First-principles data

| compound | symmetry | case | method | work function [eV] |
|---|---|---|---|---|
| Zr₃InN (zirconium indium nitride) | Cmcm | (130)-oriented surface | r2SCAN+rVV10 | 3.8 |